DFT results

formula	system	functional	Na migration energy E$_m$ (vacancy mechanism) [eV]
Na$_2$SO$_4$-V	ion: Na, by: vacancy, directions: 1	r2SCAN (on a learned potential's structures, which DFT didn't relax again where its forces were small, with any size correction from that potential's own relaxations)	0.10